DFT results

Crystal	Space group	Theory	Remark	Result
InS	P-6m2	r2SCAN with spin–orbit coupling	-	relaxation-time-normalized electrical conductivity of the undoped crystal at 900 K 0.0022 ×10¹⁸ per Ω m s
BiAsSe3	R3m	HSE06 with spin–orbit coupling	-	a-axis electrical conductivity per relaxation time σ/τ of the undoped material at room temperature 0.00019 ×10¹⁸ per Ω m s; a-axis electrical conductivity per relaxation time σ/τ of the undoped material at 600 K 0.058 ×10¹⁸ per Ω m s; a-axis electrical conductivity per relaxation time σ/τ of the undoped material at 900 K 0.52 ×10¹⁸ per Ω m s; σ<sub>c</sub>/τ (undoped, 300 K) 8.6e-05 ×10¹⁸ per Ω m s; σ<sub>c</sub>/τ (undoped, 600 K) 0.021 ×10¹⁸ per Ω m s; σ<sub>c</sub>/τ (undoped, 900 K) 0.18 ×10¹⁸ per Ω m s
BaGe	Cmcm	HSE06 with spin–orbit coupling	-	a-axis electrical conductivity per relaxation time σ/τ of the undoped material at room temperature 72 ×10¹⁸ per Ω m s; a-axis electrical conductivity per relaxation time σ/τ of the undoped material at 600 K 72 ×10¹⁸ per Ω m s; a-axis electrical conductivity per relaxation time σ/τ of the undoped material at 900 K 75 ×10¹⁸ per Ω m s; undoped electrical conductivity over relaxation time along the b axis at room temperature 16 ×10¹⁸ per Ω m s; undoped electrical conductivity over relaxation time along the b axis at 600 K 17 ×10¹⁸ per Ω m s; undoped electrical conductivity over relaxation time along the b axis at 900 K 18 ×10¹⁸ per Ω m s
hexagonal SmH<sub>3</sub>	P-3c1	HSE06	-	a-axis electrical conductivity per relaxation time σ/τ of the undoped material at room temperature 0.00023 ×10¹⁸ per Ω m s; a-axis electrical conductivity per relaxation time σ/τ of the undoped material at 600 K 0.039 ×10¹⁸ per Ω m s; a-axis electrical conductivity per relaxation time σ/τ of the undoped material at 900 K 0.28 ×10¹⁸ per Ω m s; σ<sub>c</sub>/τ (undoped, 300 K) 0.00024 ×10¹⁸ per Ω m s; σ<sub>c</sub>/τ (undoped, 600 K) 0.041 ×10¹⁸ per Ω m s; σ<sub>c</sub>/τ (undoped, 900 K) 0.29 ×10¹⁸ per Ω m s
SnGe<sub>3</sub>Te<sub>4</sub>	Pmn2<sub>1</sub>	r2SCAN with spin–orbit coupling	The undoped crystal's own electrons and holes change the coefficient by 10 μV/K or more up to 10¹⁸ per cm³ at 600 K and up to 10¹⁹ at 900 K, and the second set's often at heavier doping and lower temperature too. Those values hang on the gap, and on giving electrons and holes the same relaxation time. r2SCAN usually makes a gap too narrow. HSE06 gives these bands a gap of 0.64 eV	relaxation-time-normalized electrical conductivity of the undoped crystal at room temperature 0.00021 ×10¹⁸ per Ω m s; relaxation-time-normalized electrical conductivity of the undoped crystal at 600 K 0.095 ×10¹⁸ per Ω m s; relaxation-time-normalized electrical conductivity of the undoped crystal at 900 K 1.0 ×10¹⁸ per Ω m s
Cu<sub>2</sub>CdSiTe<sub>2</sub>Se<sub>2</sub>	Fmm2	r2SCAN with spin–orbit coupling	The undoped crystal's own electrons and holes change the coefficient by 10 μV/K or more up to 10¹⁸ per cm³ at 600 K and up to 10¹⁹ at 900 K, and the second set's often at heavier doping and lower temperature too. Those values, of which some even have their sign reversed, hang on the gap, and on giving electrons and holes the same relaxation time. r2SCAN usually makes a gap too narrow. HSE06 gives these bands a gap of 1.08 eV	σ<sub>c</sub>/τ (undoped, 300 K) 3.9e-05 ×10¹⁸ per Ω m s; σ<sub>c</sub>/τ (undoped, 600 K) 0.020 ×10¹⁸ per Ω m s; σ<sub>c</sub>/τ (undoped, 900 K) 0.22 ×10¹⁸ per Ω m s
InSb<sub>2</sub>Se	C2/m	r2SCAN with spin–orbit coupling	The undoped crystal's own electrons and holes change the coefficient by 10 μV/K or more up to 10¹⁹ per cm³ at 300 K, up to 10²⁰ at 600 K and up to 10²⁰ at 900 K, and the second set's often at heavier doping and lower temperature too. Those values hang on the overlap, and on giving electrons and holes the same relaxation time. r2SCAN can close a real gap. HSE06 gives these bands a gap of 0.17 eV	relaxation-time-normalized conductivity at room temperature (undoped, third-highest principal value) 0.61 ×10¹⁸ per Ω m s; relaxation-time-normalized conductivity at 600 K (undoped, third-highest principal value) 1.5 ×10¹⁸ per Ω m s; relaxation-time-normalized conductivity at 900 K (undoped, third-highest principal value) 2.6 ×10¹⁸ per Ω m s
LaTiAsO<sub>2</sub>	Cmcm	r2SCAN with spin–orbit coupling	The undoped crystal's own electrons and holes change the coefficient by 10 μV/K or more up to 10¹⁹ per cm³ at 300 K, up to 10²⁰ at 600 K and up to 10²⁰ at 900 K, and the second set's often at heavier doping and lower temperature too. Those values, of which some even have their sign reversed, hang on the overlap, and on giving electrons and holes the same relaxation time. r2SCAN can close a real gap. HSE06 gives these bands a gap of 0.04 eV	σ<sub>c</sub>/τ (undoped, 300 K) 14 ×10¹⁸ per Ω m s; σ<sub>c</sub>/τ (undoped, 600 K) 22 ×10¹⁸ per Ω m s; σ<sub>c</sub>/τ (undoped, 900 K) 31 ×10¹⁸ per Ω m s
Pt4SeS3	P-4m2	r2SCAN with spin–orbit coupling	The undoped crystal's own electrons and holes change the coefficient by 10 μV/K or more up to 10¹⁸ per cm³ at 600 K and up to 10¹⁹ at 900 K, and the second set's often at heavier doping and lower temperature too. Those values hang on the gap, and on giving electrons and holes the same relaxation time. r2SCAN usually makes a gap too narrow. HSE06 gives these bands a gap of 1.44 eV	relaxation-time-normalized electrical conductivity of the undoped crystal at room temperature 6.4e-05 ×10¹⁸ per Ω m s; relaxation-time-normalized electrical conductivity of the undoped crystal at 600 K 0.033 ×10¹⁸ per Ω m s; relaxation-time-normalized electrical conductivity of the undoped crystal at 900 K 0.39 ×10¹⁸ per Ω m s
TlHoSe<sub>2</sub>	R-3m	r2SCAN with spin–orbit coupling	-	relaxation-time-normalized electrical conductivity of the undoped crystal at 900 K 0.0024 ×10¹⁸ per Ω m s
HgCdS<sub>2</sub>	P3m1	HSE06 with spin–orbit coupling	-	a-axis electrical conductivity per relaxation time σ/τ of the undoped material at 900 K 0.0048 ×10¹⁸ per Ω m s; σ<sub>c</sub>/τ (undoped, 900 K) 0.0044 ×10¹⁸ per Ω m s
sudovikovite (PtSe<sub>2</sub>)	-	r2SCAN with spin–orbit coupling	The undoped crystal's own electrons and holes change the coefficient by 10 μV/K or more up to 10²⁰ per cm³ at 300 K, up to 10²⁰ at 600 K and up to 10²¹ at 900 K, and the second set's often at heavier doping and lower temperature too. Those values, of which some even have their sign reversed, hang on the overlap, and on giving electrons and holes the same relaxation time. r2SCAN can close a real gap. HSE06 gives these bands no gap	relaxation-time-normalized electrical conductivity of the undoped crystal at room temperature 14 ×10¹⁸ per Ω m s; relaxation-time-normalized electrical conductivity of the undoped crystal at 600 K 21 ×10¹⁸ per Ω m s; relaxation-time-normalized electrical conductivity of the undoped crystal at 900 K 32 ×10¹⁸ per Ω m s
Hf2Se3S3	Pm	HSE06 with spin–orbit coupling	-	σ/τ (undoped, best-conducting axis, 600 K) 0.00015 ×10¹⁸ per Ω m s; σ/τ (undoped, best-conducting axis, 900 K) 0.013 ×10¹⁸ per Ω m s; electrical conductivity divided by relaxation time (undoped, second-best conducting axis, 600 K) 9e-05 ×10¹⁸ per Ω m s; electrical conductivity divided by relaxation time (undoped, second-best conducting axis, 900 K) 0.0095 ×10¹⁸ per Ω m s; relaxation-time-normalized conductivity at 600 K (undoped, third-highest principal value) 4.7e-06 ×10¹⁸ per Ω m s; relaxation-time-normalized conductivity at 900 K (undoped, third-highest principal value) 0.00031 ×10¹⁸ per Ω m s
AgCuCdSiTe4	I-4	HSE06 with spin–orbit coupling	-	a-axis electrical conductivity per relaxation time σ/τ of the undoped material at 600 K 0.00028 ×10¹⁸ per Ω m s; a-axis electrical conductivity per relaxation time σ/τ of the undoped material at 900 K 0.013 ×10¹⁸ per Ω m s; σ<sub>c</sub>/τ (undoped, 600 K) 0.00026 ×10¹⁸ per Ω m s; σ<sub>c</sub>/τ (undoped, 900 K) 0.012 ×10¹⁸ per Ω m s
ZnInAlSe4	I-4	r2SCAN with spin–orbit coupling	-	a-axis electrical conductivity per relaxation time σ/τ of the undoped material at 900 K 8.1e-05 ×10¹⁸ per Ω m s; σ<sub>c</sub>/τ (undoped, 900 K) 5.5e-05 ×10¹⁸ per Ω m s
As<sub>2</sub>Se<sub>3</sub>	P-3m1	r2SCAN with spin–orbit coupling	The undoped crystal's own electrons and holes change the coefficient by 10 μV/K or more up to 10¹⁸ per cm³ at 600 K and up to 10¹⁹ at 900 K, and the second set's often at heavier doping and lower temperature too. Those values, of which some even have their sign reversed, hang on the gap, and on giving electrons and holes the same relaxation time. r2SCAN usually makes a gap too narrow. HSE06 gives these bands a gap of 0.83 eV	relaxation-time-normalized electrical conductivity of the undoped crystal at 600 K 0.032 ×10¹⁸ per Ω m s; relaxation-time-normalized electrical conductivity of the undoped crystal at 900 K 0.46 ×10¹⁸ per Ω m s
Sc<sub>2</sub>Pt<sub>3</sub>Si<sub>2</sub>	Pbam	HSE06 with spin–orbit coupling	-	relaxation-time-normalized electrical conductivity of the undoped crystal at room temperature 52 ×10¹⁸ per Ω m s; relaxation-time-normalized electrical conductivity of the undoped crystal at 600 K 54 ×10¹⁸ per Ω m s; relaxation-time-normalized electrical conductivity of the undoped crystal at 900 K 56 ×10¹⁸ per Ω m s
AuAlTe	C2/m	HSE06 with spin–orbit coupling	-	relaxation-time-normalized electrical conductivity of the undoped crystal at room temperature 46 ×10¹⁸ per Ω m s; relaxation-time-normalized electrical conductivity of the undoped crystal at 600 K 49 ×10¹⁸ per Ω m s; relaxation-time-normalized electrical conductivity of the undoped crystal at 900 K 53 ×10¹⁸ per Ω m s
YMgIn	P-62m	r2SCAN with spin–orbit coupling	The undoped crystal's own electrons and holes change the coefficient by 10 μV/K or more up to 10²⁰ per cm³ at 300 K, up to 10²¹ at 600 K and up to 10²¹ at 900 K, and the second set's often at heavier doping and lower temperature too. Those values, of which some even have their sign reversed, hang on the overlap, and on giving electrons and holes the same relaxation time. r2SCAN can close a real gap. HSE06 gives these bands no gap	a-axis electrical conductivity per relaxation time σ/τ of the undoped material at room temperature 33 ×10¹⁸ per Ω m s; a-axis electrical conductivity per relaxation time σ/τ of the undoped material at 600 K 35 ×10¹⁸ per Ω m s; a-axis electrical conductivity per relaxation time σ/τ of the undoped material at 900 K 39 ×10¹⁸ per Ω m s; σ<sub>c</sub>/τ (undoped, 300 K) 96 ×10¹⁸ per Ω m s; σ<sub>c</sub>/τ (undoped, 600 K) 94 ×10¹⁸ per Ω m s; σ<sub>c</sub>/τ (undoped, 900 K) 95 ×10¹⁸ per Ω m s
Sr<sub>2</sub>CaBN<sub>3</sub>	P4/mmm	HSE06 with spin–orbit coupling	-	relaxation-time-normalized electrical conductivity of the undoped crystal at 900 K 0.00021 ×10¹⁸ per Ω m s
Ba2GaSbO	P21/m	HSE06 with spin–orbit coupling	-	σ/τ (undoped, best-conducting axis, 300 K) 0.00019 ×10¹⁸ per Ω m s; σ/τ (undoped, best-conducting axis, 600 K) 0.068 ×10¹⁸ per Ω m s; σ/τ (undoped, best-conducting axis, 900 K) 0.61 ×10¹⁸ per Ω m s; electrical conductivity divided by relaxation time (undoped, second-best conducting axis, 300 K) 0.00010 ×10¹⁸ per Ω m s; electrical conductivity divided by relaxation time (undoped, second-best conducting axis, 600 K) 0.037 ×10¹⁸ per Ω m s; electrical conductivity divided by relaxation time (undoped, second-best conducting axis, 900 K) 0.32 ×10¹⁸ per Ω m s
MgCd<sub>4</sub>Se<sub>5</sub>	I-4	r2SCAN with spin–orbit coupling	-	a-axis electrical conductivity per relaxation time σ/τ of the undoped material at 900 K 0.0011 ×10¹⁸ per Ω m s; σ<sub>c</sub>/τ (undoped, 900 K) 0.0011 ×10¹⁸ per Ω m s
Sc<sub>3</sub>InS<sub>6</sub>	R3	r2SCAN with spin–orbit coupling	-	a-axis electrical conductivity per relaxation time σ/τ of the undoped material at 900 K 0.00020 ×10¹⁸ per Ω m s; σ<sub>c</sub>/τ (undoped, 900 K) 0.00015 ×10¹⁸ per Ω m s
Ge	-	r2SCAN with spin–orbit coupling	The undoped crystal's own electrons and holes change the coefficient by 10 μV/K or more up to 10¹⁹ per cm³ at 600 K and up to 10¹⁹ at 900 K, and the second set's often at heavier doping and lower temperature too. Those values, of which some even have their sign reversed, hang on the gap, and on giving electrons and holes the same relaxation time. r2SCAN usually makes a gap too narrow. HSE06 gives these bands a gap of 0.69 eV	relaxation-time-normalized electrical conductivity of the undoped crystal at room temperature 0.0045 ×10¹⁸ per Ω m s; relaxation-time-normalized electrical conductivity of the undoped crystal at 600 K 0.30 ×10¹⁸ per Ω m s; relaxation-time-normalized electrical conductivity of the undoped crystal at 900 K 1.7 ×10¹⁸ per Ω m s